Computed values

Task: estimate the r2SCAN+U result for BFN (Ba2FeNbO6) (P6_3/mmc, hexagonal).
Answer: net moment 0.00 μB/formula unit

Q: What does r²SCAN give for EuSiN2 (P21/c)?
A: The net moment is 7.0 μB/formula unit.

Q: What does HSE give for Ba1 Br1 O2 Tl1 (C2/m, monoclinic)?
A: The net moment is 0.00 μB/formula unit.

Task: estimate the r²SCAN result for Ce1 Ge2 Ti1 (P2_1/m, monoclinic) (remark: the magnetic order is undecided).
Answer: net moment 0.00 μB/formula unit

Task: estimate the r2SCAN+rVV10 result for CsCu3O2 (P-3m1).
Answer: net moment 0.00 μB/formula unit

Task: estimate the HSE result for SbPO4 (P21/m).
Answer: net moment 0.00 μB/formula unit

Task: estimate the BEEF-vdW result for Cd1 Fe2 Ti1 (P4/mmm, tetragonal) (remark: doubtful; another spin order may be lower).
Answer: net moment 1.92 μB/formula unit

Q: What does r²SCAN give for Mn1 Te6 Ti3 (R-3, rhombohedral)?
A: The net moment is 2.93 μB/formula unit.

Q: What does RPBE give for La1 O2 S1 V1 (P4/mmm, tetragonal) (remark: not the ground state)?
A: The net moment is 1.63 μB/formula unit.

Task: estimate the r²SCAN result for As4 Ir2 Sn1 Te1 (Pnnm, orthorhombic).
Answer: net moment 0.00 μB/formula unit

Q: What does PBE+U give for Co1 Li1 Mn1 O4 (Imma, orthorhombic) (remark: other calculations of this phase find no net moment)?
A: The net moment is 3.00 μB/formula unit.

Q: What does r²SCAN give for Na3Sc2NpS6 (C2/m)?
A: The net moment is 0.00 μB/formula unit.

Q: What does r²SCAN give for Ge2 Mn1 O6 (Pnnm, orthorhombic)?
A: The net moment is 0.00 μB/formula unit.

Task: estimate the BLYP result for Heusler Ni2VSn (Fm-3m, cubic) (remark: in its own antiferromagnetic order).
Answer: net moment 0.00 μB/formula unit

Q: What does r²SCAN give for Cu1 O6 S2 Sr1 (P2_1/m, monoclinic)?
A: The net moment is 0.00 μB/formula unit.

Task: estimate the r2SCAN+rVV10 result for Cl4 Mo1 O1 Tl1 (C2, monoclinic) (remark: another spin order may be lower).
Answer: net moment 1.00 μB/formula unit